Computed values

Mg5Pt3 (C2/m, No. 12)
functional: r²SCAN
states at the Fermi level per eV per atom of its element (Pt 5d): 0.14

NaCl-type thulium monoarsenide
functional: r²SCAN
states at the Fermi level per eV per atom of its element (Tm 5d): 0.084
states at the Fermi level per eV per atom of its element (As 4s): 0.00
states at the Fermi level per eV per atom of its element (As 4p): 0.072

La4Sb2PTe (P2/m, No. 10)
functional: r2SCAN+rVV10
states at the Fermi level per eV per atom of its element (Te 5p): 0.048

CuAg9Au2 (P-1, No. 2)
functional: r²SCAN
states at the Fermi level per eV per atom of its element (Cu 3d): 0.079
states at the Fermi level per eV per atom of its element (Ag 4d): 0.039
states at the Fermi level per eV per atom of its element (Au 5d): 0.070

Y2NiGa7 (P4mm)
functional: r²SCAN
states at the Fermi level per eV per atom of its element (Y 4d): 0.31
states at the Fermi level per eV per atom of its element (Ni 3d): 0.25
states at the Fermi level per eV per atom of its element (Ga 4s): 0.046
states at the Fermi level per eV per atom of its element (Ga 4p): 0.15

MgIr4Zn8 (I4/mmm, No. 139)
functional: r²SCAN
states at the Fermi level per eV per atom of its element (Ir 5d): 0.45
states at the Fermi level per eV per atom of its element (Zn 3d): 0.014

NbSiTe (P4/nmm, No. 129)
functional: r2SCAN+rVV10
states at the Fermi level per eV per atom of its element (Nb 4d): 0.99
states at the Fermi level per eV per atom of its element (Si 3p): 0.064
states at the Fermi level per eV per atom of its element (Te 5s): 0.012
states at the Fermi level per eV per atom of its element (Te 5p): 0.15

La2VPt3Si4 (P-4m2, No. 115)
functional: r²SCAN
states at the Fermi level per eV per atom of its element (La 5d): 0.29
states at the Fermi level per eV per atom of its element (La 4f): 0.037
states at the Fermi level per eV per atom of its element (V 3d): 0.49
states at the Fermi level per eV per atom of its element (Pt 5d): 0.089
states at the Fermi level per eV per atom of its element (Si 3p): 0.15